Calculated properties

When Pd2HfIn (space group Fm-3m) is calculated with r2SCAN+rVV10, the total spin moment per formula unit is 0.00 μB. We ran PBEsol on CoPdNi3 (space group Cm) (remark: another spin order may be lower) and found that its total spin moment per formula unit is 4.06 μB. When CdIn$_{2}$P$_{4}$Si (space group I-4) is calculated with HSE06, the total spin moment per formula unit is 0.00 μB. When Nb$_{2}$S$_{3}$Se (space group Pm) is calculated with optB86b-vdW, the total spin moment per formula unit is 0.00 μB. We ran r2SCAN on W3Mo3Te8 (space group R3) and found that its total spin moment per formula unit is 0.00 μB. We ran r2SCAN+U on FrFe2Cl7 (space group Aea2) and found that its total spin moment per formula unit is 0.00 μB. We ran r2SCAN on LaO$_{4}$Ta (space group Pbcm) and found that its total spin moment per formula unit is 0.00 μB. We ran HSE06 on CrS2 (space group Fd-3m) and found that its total spin moment per formula unit is 2.35 μB. When BaH$_{6}$PtSr (space group C222$_{1}$) is calculated with r2SCAN, the total spin moment per formula unit is 0.00 μB. We ran r2SCAN on Al$_{3}$Pd (space group Pnma) and found that its total spin moment per formula unit is 0.00 μB. When ScRu2C2 (space group Pbcm) is calculated with r2SCAN, the total spin moment per formula unit is 0.00 μB. We ran r2SCAN on Au$_{3}$Pd$_{4}$ (space group Immm) and found that its total spin moment per formula unit is 0.00 μB. When gamma-CuI (space group F-43m) is calculated with r2SCAN+rVV10, the total spin moment per formula unit is 0.00 μB. When Ti5In2O2 (space group Imma) is calculated with PBEsol, the total spin moment per formula unit is 0.00 μB. When CoF$_{4}$K (space group Cmcm) is calculated with r2SCAN+U, the total spin moment per formula unit is 0.00 μB. When BaCo$_{3}$Sc (space group R3m) is calculated with r2SCAN, the total spin moment per formula unit is 3.59 μB. When O$_{4}$PY (space group P6$_{4}$22) is calculated with r2SCAN, the total spin moment per formula unit is 0.00 μB. We ran r2SCAN+U on AlFe$_{2}$O$_{4}$ spinel (space group Fd-3m) and found that its total spin moment per formula unit is 0.00 μB. When Mn$_{7}$Ni (space group Pmmm) is calculated with PBEsol (remark: doubtful; another spin order may be lower), the total spin moment per formula unit is 0.52 μB. We ran PBEsol on AlFe$_{3}$V$_{2}$ (space group P4/mmm) (remark: other calculations of this phase find no net moment) and found that its total spin moment per formula unit is 0.73 μB. We ran r2SCAN on GeHf$_{2}$SiZn$_{2}$ (space group I4mm) and found that its total spin moment per formula unit is 0.00 μB. We ran r2SCAN on FeSn$_{3}$Ti$_{2}$ (space group Cmmm) (remark: not the ground state; doubtful) and found that its total spin moment per formula unit is 0.83 μB. When N$_{6}$Zr$_{5}$ (space group R-3m) is calculated with PBEsol, the total spin moment per formula unit is 0.00 μB. We ran PBE+D3(BJ) on BrPV (space group P3m1) (remark: another spin order may be lower) and found that its total spin moment per formula unit is 1.00 μB.